r²SCAN gives Co2ZnGe (P4/mmm) a formation enthalpy of 0.00 eV/atom.

r²SCAN predicts that BaNd2S4 (Pnma) has a formation enthalpy of -2.44 eV/atom.

r²SCAN gives In₃Au₄Y₂ (#164) a formation enthalpy of -0.64 eV/atom.

BLYP predicts that europium iron garnet (Eu₃Fe₅O₁₂) has a formation enthalpy of -2.08 eV/atom.

DFT-LDA gives Os2Si3 (Pbcn) a formation enthalpy of -0.50 eV/atom. In the lab, it shows a formation enthalpy of -49.5 kcal/mol (298 K).

r2SCAN+rVV10 predicts that C22H28K2O14 (P-1) has a formation enthalpy of -0.62 eV/atom.

SCAN gives Pd2Ag2Zn (I4/mmm) (remark: doubtful: it includes the strain energy of another functional's geometry) a formation enthalpy of -0.30 eV/atom.

r2SCAN+D3(BJ)-ATM predicts that HfSc₂O₅ (#15) (remark: doubtful: it includes the strain energy of another functional's geometry) has a formation enthalpy of -3.83 eV/atom.

HSE predicts that Zn₂Be₂CdSe₅ (#160) has a formation enthalpy of -0.80 eV/atom.

GGA-PBEsol gives La2Ir2GeSi (P4mm) a formation enthalpy of -0.88 eV/atom.

r2SCAN+rVV10 predicts that PdNbS₃ (#12) has a formation enthalpy of -0.89 eV/atom.

MS1 gives Ti₂CSb (#166) a formation enthalpy of -0.69 eV/atom.

r²SCAN predicts that HfSc₂Si (#82) has a formation enthalpy of -0.47 eV/atom.

GGA-PBEsol predicts that GaAu₂Zr₃ (#123) has a formation enthalpy of -0.58 eV/atom.

optB88-vdW predicts that TiMnLaGe₂ (#119) (remark: doubtful: it includes the strain energy of another functional's geometry) has a formation enthalpy of -0.55 eV/atom.

r²SCAN gives Mn₆MoTi₅ (#71) a formation enthalpy of -0.09 eV/atom.